DFT results

Compound & Symmetry & Functional & Result \\
\hline
CaH2At2 & C2/m & r²SCAN shifted to the HSE06 gap + SOC & 589 nm refractive index for polarization 10° off the c-axis 1.98; n (E ∥ b, λ = 589 nm) 2.06; RI at 589 nm (almost normal to the bc plane) 2.08 \\
RbSr4(BO3)3 & Ama2 & r²SCAN shifted to the HSE06 gap & refractive index for 589 nm light polarised parallel to the a-axis 1.71; n (E ∥ b, λ = 589 nm) 1.71; index of refraction for c-polarized light (589 nm) 1.74 \\